Computed values

compound; symmetry; system; theory; remark; result
Sn(100)/HfN(001) (rock salt structure); -; -; r²SCAN+rVV10; -; "ideal work of separation 1.91 J m-2; work of adhesion (limited to the metal's work of cohesion) 1.19 J m-2; wetting angle θ 0 °; interface distance d_int 2.64 Å"
C8H5BrN2S; P-1; -; r²SCAN+rVV10; -; "electron effective mass at 9° from the a axis 1.8 m₀; m_e* at 16° from the (010) plane normal 8.2 m₀; m_e* at 10° from the ab-plane normal 16 m₀"
Ge4Se3Te; P21/m; sheet, 2 layers; DFT-HSE06; -; computed smallest direct gap 1.507 eV
α-Co2Si(100)/cubic CeO2(111); -; -; r²SCAN+rVV10; -; "shortest interfacial contact distance 1.80 Å; interface dipole potential -0.37 eV"
AuCu3-type NpPd3; -; (110) surface, outermost layer half a layer of Pd, subsurface NpPd; DFT-r2SCAN; -; sphere-integrated magnetisation of the outermost neptunium atoms 3.62 μ_B
trigonal Ag2RhO2F; #164; -; SOGGA11; -; min. optical phonon freq. at Γ (imag. as negative) -43.38 1/cm
Rb3Au3Cl8; C2/c; -; r²SCAN+rVV10; -; compression modulus 20 GPa
P63/mmc Zr2InN(0001) on P-421m BaS3(001); -; -; r²SCAN+rVV10; this method failed a lab check: work of separation; ideal work of separation 4.16 J m-2
Ba3YMnS6; R-3c; -; r²SCAN+rVV10; -; "spontaneous magnetization 0.17 T; spin polarization ratio at the Fermi level 100 %"
cubic MgPd(110)/polar orthorhombic ZrO2(110), coincidence cell 2; -; -; r²SCAN+rVV10; this method failed a lab check: work of separation; ideal work of separation 1.27 J m-2
Ba4SrTe5; R-3m; +2.4% uniaxial strain along [0001]; SevenNet-0 (machine-learned potential); -; min. optical phonon freq. at Γ (imag. as negative) 26.73 1/cm
trigonal AgScS2 (silver scandium sulfide); #164; -; DFT-r2SCAN; -; "average Ag Bader charge 0.50 e; average Sc Bader charge 1.85 e; average S Bader charge -1.17 e"
monoclinic Rb3Tm2BiS6 (rubidium thulium bismuth sulfide); #12; -; r²SCAN+rVV10 shifted to the HSE06 gap; -; "n(0) 2.31; ion-clamped dielectric constant 5.35; index of refraction n for 589 nm light 2.44; birefringence in the long-wavelength limit 0.135; refractive-index anisotropy at 589 nm 0.170; V_d 14"
BiInAl2S6; C2/c; -; r²SCAN shifted to the HSE06 gap; -; "computed offset of the absorption onset above the band gap 0.42 eV; photon energy at which the direct absorption coefficient reaches 10 μm⁻¹ 3.21 eV; direct-transition absorption coefficient α(589 nm) 0.00 per μm; ideal solar cell efficiency for a 0.5 μm thick absorber with direct absorption only 7.9 %"
AlB2-type ThNi2(10-10)/orthorhombic Bi2S3(100) interface; -; -; r²SCAN+rVV10 with HSE06 band edges; this method failed a lab check: a barrier's change between two metals on one substrate; Schottky barrier to the valence band 1.53 eV
orthorhombic KAsO2 (potassium arsenite); #57; temperature: 300 K; DFT-r2SCAN; -; "phonon thermal conductivity along the a axis 0.77 W m⁻¹ K⁻¹; b-direction phonon thermal conductivity k_ph 1.5 W m⁻¹ K⁻¹; lattice thermal conductivity along the c axis 5.2 W m⁻¹ K⁻¹"